Computed values

Si | Tersoff (force field) | cell volume: 160.3 Å³ | number of atoms in the cell: 8
TlPbI₃ (Pm3̄m) | MS2 | cell volume (Z = 1): 242.5 Å³
Co₃AuSn₆ (R3̄m) | HSE06 | cell volume (hexagonal axes): 573.1 Å³ | number of atoms in the cell: 30 | volume per atom: 19.10 Å³
Cs₂MnO₃ (C2/c) | r2SCAN+U | cell volume: 474.2 Å³ | number of atoms in the cell: 24